First-principles data

With PBE+U, we obtain for Eu3Ir4Ge16 [I4/mmm] a unit-cell volume (46 atoms) of 960.9 Å³.
Calculations on YGeAsTe [R3m] with r2SCAN+D4 yield a unit-cell volume (hexagonal axes, 12 atoms) of 319.6 Å³ and a volume per atom of 26.63 Å³.
Calculations on monoclinic La2O2S3Sr2 [C2/m] with MACE-MPA-0 (machine-learned potential) yield a unit-cell volume of 454.5 Å³, a number of formula units Z of 2 and a volume per atom of 25.25 Å³.
With PET-OMat-S (machine-learned potential), we obtain for CdHg4Se3STe [C2221] a unit-cell volume of 1240 Å³ and a number of formula units Z of 4.
Calculations on tetragonal C2HgN2 [I-42d] with r2SCAN+D4 yield a unit-cell volume of 808.0 Å³, a number of atoms in the cell of 40 and a volume per atom of 20.20 Å³.
With PBEsol, we obtain for rhombohedral Cd2SeTe [R3m] a unit-cell volume (hexagonal axes) of 373.9 Å³, a number of formula units Z of 3 and a volume per atom of 31.16 Å³.
Calculations on cubic BiRb3 [Fm-3m] with SevenNet-l3i5 (machine-learned potential) yield a unit-cell volume of 765.9 Å³, a number of formula units Z of 4 and a volume per atom of 47.87 Å³.
With PBEsol, we obtain for TaZrN2 [Pmc21] a unit-cell volume (8 atoms) of 108.6 Å³ and a volume per atom of 13.58 Å³.
Calculations on orthorhombic ScSi2 [Cmcm] with r2SCAN yield a unit-cell volume (Z = 4) of 202.0 Å³.
Calculations on triclinic K3NiO5Si [P-1] with r2SCAN yield a unit-cell volume (20 atoms) of 324.4 Å³.
With r2SCAN, we obtain for rhombohedral Ag2Au2SbSn [R3m] a unit-cell volume (hexagonal axes, 18 atoms) of 409.0 Å³.
Calculations on rhombohedral BInNSb [R3m] with MACE-MPA-0 (machine-learned potential) yield a unit-cell volume (hexagonal axes) of 216.8 Å³ and a number of formula units Z of 3.
Calculations on Si2GeSn [P3m1] with GFN1-xTB (tight binding) yield a unit-cell volume of 197.9 Å³ and a number of formula units Z of 2.
Calculations on RbAsS2 [Cc] with rev-vdW-DF2 yield a unit-cell volume (Z = 4) of 497.1 Å³.
Calculations on orthorhombic Al2InNP2 [Imm2] with r2SCAN yield a unit-cell volume of 219.1 Å³ and a number of formula units Z of 2.
With HSE06, we obtain for chalcopyrite CuGaS2 [I-42d] a unit-cell volume of 302.5 Å³ and a number of formula units Z of 4.